First-principles data

formula & space group & method & remark & energy of mixing from ScNbSi and LuNbSi in the P4/nmm structure [meV/atom] \\
\hline
Lu₃ScNb₄Si₄ & #107 & HSE03 & doubtful: it includes the strain energy of another functional's geometry & 4.039 \\